Computed values

compound & symmetry & method & remark & result \\
\hline
AlSnF5 & C2/c, #15 & r²SCAN & - & cell volume V 374.9 Å³; number of formula units Z 4 \\
GeSi15C16 & P3m1, #156 & HSE06+D3 & - & cell volume V (32 atoms) 324.8 Å³; volume per atom 10.15 Å³ \\
defect chalcopyrite HgIn2Te4 & I-4, #82 & r2SCAN+rVV10 & - & cell volume V 492.0 Å³; number of atoms in the cell 14 \\
Ni7PdS16 & R-3 & r²SCAN & - & cell volume V (hexagonal axes, Z = 3) 1124 Å³ \\
Na2InScS4 & P-3m1, #164 & r²SCAN & - & cell volume V (Z = 1) 166.5 Å³ \\
Ni2CrS4 & Imma, #74 & r2SCAN+rVV10 & - & cell volume V 439.0 Å³; number of formula units Z 4 \\
ZrTaMo2S8 & Pmm2, #25 & GFN1-xTB (tight binding) & doubtful: it relaxed to a cell whose proportions differ from the given one's by over 8% & cell volume V (Z = 1) 218.3 Å³; volume per atom 18.19 Å³ \\
M-fergusonite DyTaO4 & - & r²SCAN & - & cell volume V 293.5 Å³; number of atoms in the cell 24 \\